Ca2Rh3Bi [R-3m] was studied in r2SCAN meta-GGA, where its interband imaginary permittivity ε″ at 3 eV equals 8.3 and its interband imaginary permittivity ε″ at 5 eV equals 6.8.
BaAg10Zn2 [Fmmm, No. 69] was studied in r2SCAN meta-GGA, where its interband imaginary permittivity ε″ at 0.5 eV equals 107, its interband imaginary permittivity ε″ at 0.75 eV equals 64, its interband imaginary permittivity ε″ at 1 eV equals 51, its interband imaginary permittivity ε″ at 1.25 eV equals 40, its interband imaginary permittivity ε″ at 1.5 eV equals 24 and its interband imaginary permittivity ε″ at 2 eV equals 9.2.
Within r2SCAN meta-GGA, BaLa3Ru [Pmmm, No. 47] is found to have an interband imaginary permittivity ε″ at 3 eV of 12 and an interband imaginary permittivity ε″ at 5 eV of 3.6.
Within r²SCAN+rVV10, MgInAs [R-3m, No. 166] is found to have an interband imaginary permittivity ε″ at 0.5 eV of 0.03, an interband imaginary permittivity ε″ at 0.75 eV of 0.05, an interband imaginary permittivity ε″ at 1 eV of 0.87, an interband imaginary permittivity ε″ at 1.25 eV of 9.0, an interband imaginary permittivity ε″ at 1.5 eV of 12 and an interband imaginary permittivity ε″ at 2 eV of 21.